Computed values

| crystal | space group | functional | result |
|---|---|---|---|
| Ca2SnO4 | No. 55 | GGA-PBEsol | unit cell volume 180.9 Å³; number of formula units Z 2; volume per atom 12.92 Å³ |
| InGa2Sb2As | Imm2 | PET-OMAD-S (machine-learned potential) | unit cell volume (12 atoms) 340.0 Å³ |
| U3Si | I4/mcm | HSE | unit cell volume (16 atoms) 297.3 Å³ |
| hexagonal MnCoGe | P63/mmc | HSE03 | unit cell volume (Z = 2) 80.08 Å³ |
| ullmannite-type NiSbSe | - | MACE-MPA-0 (machine-learned potential) | unit cell volume 226.8 Å³; number of atoms in the cell 12; volume per atom 18.90 Å³ |
| Mg4MoN4 | No. 215 | GGA-PBEsol | unit cell volume 112.6 Å³; number of formula units Z 1 |
| InAlSb2 | No. 122 | r2SCAN+rVV10 | unit cell volume 507.0 Å³; number of formula units Z 4 |
| C10H13BiCl2O2 | No. 2 | r2SCAN+rVV10 | unit cell volume 603.7 Å³; number of formula units Z 2; volume per atom 10.78 Å³ |
| Ti3S2Se2Te2 | No. 156 | r2SCAN+D3(BJ) | unit cell volume (9 atoms) 204.2 Å³; volume per atom 22.69 Å³ |
| BaAlAs2O8 | No. 164 | GGA-PBEsol | unit cell volume 176.9 Å³; number of formula units Z 1 |
| AlInSSe2 | No. 9 | PET-OMat-S (machine-learned potential) | unit cell volume (20 atoms) 550.5 Å³ |
| Ta2SiGe3 | No. 38 | GGA-PBEsol | unit cell volume 186.0 Å³; number of formula units Z 2 |